DFT results

When Ba2PdCu3Ge4 (P-4m2) is calculated with DFT (r2SCAN), the C11 is 121 GPa, the C12 is 33.1 GPa, the C13 is 46.3 GPa, the C33 is 74.9 GPa and the C66 is 25.0 GPa.
When Bi₂SnPt₃ (#63) is calculated with DFT (r2SCAN), the C11 is 154 GPa, the C12 is 109 GPa, the C13 is 87.5 GPa, the C22 is 161 GPa, the C23 is 89.4 GPa and the C33 is 228 GPa.
We ran DFT (r2SCAN) on BaP₂TeO₈ (#12) and found that its C11 is 65.9 GPa, its C12 is 31.8 GPa, its C13 is 21.7 GPa, its C22 is 156 GPa, its C23 is 66.9 GPa and its C33 is 119 GPa.
When V₃ZrBa₄O₁₂ (#5) is calculated with r2SCAN+U, the C11 is 232 GPa, the C12 is 79.0 GPa, the C13 is 75.0 GPa, the C22 is 227 GPa, the C23 is 67.2 GPa and the C33 is 205 GPa.